Computed values

At the Boltzmann equation in r2SCAN+rVV10 level, NaNbTe2 in P63/mmc (temperature: 300) shows a mean lattice thermal conductivity at 300 K by the Boltzmann equation in r2SCAN of 4.34 W/(m K), a lattice thermal conductivity in r2SCAN with dispersion forces at 300 K in the worst direction of 2.25 W/(m K), a ratio of the lattice thermal conductivity in r2SCAN with dispersion forces at 300 K in the best direction to that in the worst of 2.4, a mean width of the phonons, as a share of their frequency, in r2SCAN with dispersion forces at 300 K of 1.5 % and a share of the lattice thermal conductivity that is tunnelling between modes at 300 K by the Boltzmann equation in r2SCAN of 2.65 %. At the Boltzmann equation in r2SCAN+rVV10 level, Sn3MgSe4S2Cl2 in P-3m1, trigonal (temperature: 300) shows a mean lattice thermal conductivity at 300 K by the Boltzmann equation in r2SCAN of 6.66 W/(m K), a lattice thermal conductivity in its worst direction at 300 K by the Boltzmann equation in r2SCAN of 0.64 W/(m K), a ratio of the lattice thermal conductivity in r2SCAN with dispersion forces at 300 K in the best direction to that in the worst of 15.0, a mean width of the phonons, as a share of their frequency, in r2SCAN with dispersion forces at 300 K of 2.2 % and a share of the lattice thermal conductivity that is tunnelling between modes at 300 K by the Boltzmann equation in r2SCAN of 2.11 %. According to Boltzmann equation in r2SCAN, ZnCd2HgSb4 in P21, monoclinic (temperature: 300) has a mean lattice thermal conductivity at 300 K by the Boltzmann equation in r2SCAN of 0.48 W/(m K), a lattice thermal conductivity in its worst direction at 300 K by the Boltzmann equation in r2SCAN of 0.43 W/(m K), a ratio of the best direction's lattice thermal conductivity to the worst's at 300 K by the Boltzmann equation in r2SCAN of 1.26, a mean width of the phonons, as a share of their frequency, at 300 K by the Boltzmann equation in r2SCAN of 5.66 % and a share of the lattice thermal conductivity that is tunnelling between modes at 300 K by the Boltzmann equation in r2SCAN of 26.48 %.